Computed values

MgTi2O4 [Cmcm, #63] | MACE-MPA-0 (machine-learned potential) | unit cell volume (Z = 4) 282.6 Å³ | volume per atom 10.09 Å³
zinc blende ZnS [F-43m, #216] | GGA-PBEsol | unit cell volume (Z = 4) 153.9 Å³
ScZnGaC2 [P-4m2, #115] | RPBE | unit cell volume (5 atoms) 73.35 Å³
CoTe [C2/m, #12] | r²SCAN | conventional cell volume 185.8 Å³ | number of formula units Z 4
Rb2KAg3P2 [R-3m, #166] | r²SCAN+rVV10 | cell volume (hexagonal axes) 659.8 Å³ | number of atoms in the cell 24
Zn4TeSe3 [Pmm2, #25] | r²SCAN+rVV10 | volume of the unit cell 190.2 Å³ | number of formula units Z 1 | volume per atom 23.77 Å³
Y2Hg9Ge4F24 [P-1, #2] | r²SCAN+D4 | unit cell volume (39 atoms) 626.7 Å³ | volume per atom 16.07 Å³
HfTi2O5 [Cmcm] | r²SCAN+U | unit cell volume 408.3 Å³ | number of formula units Z 4